Computed values

formula	symmetry	system	method	result	measured
P₂Te₂O₉	#9	-	r2SCAN+rVV10	ρ 4.57 g/cm3; E_hull (compound itself excluded from the hull) -25 meV per atom; E_coh 4.71 eV atom⁻¹	-
KScTe₂	#164	-	r²SCAN	ρ 4.274 g/cm3; average distance from each atom to its closest neighbor 3.106 Å; lattice parameter along the a axis 4.290 Å; lattice parameter c 8.268 Å; avg. NN distance at the K site (6 neighbors) 3.519 Å	-
Li₂O₂	#64	-	r²SCAN	ρ 2.23 g/cm3	Li2O2 (P63/mmc): density 2.31 g/cm³
inverse perovskite Ti₃InN	-	under uniaxial strain of +4.5% in the [001] direction	r²SCAN	ρ 6.142 g/cm3; average distance from each atom to its closest neighbor 2.249 Å; shortest In–neighbor distance in the first coordination shell 2.903 Å; maximum first-shell bond length around indium 2.998 Å; mean lateral strain ε_lat -1.794 %	unstrained Ti3InN (cubic, Pm-3m): density 6.15 g/cm³ (X-ray density)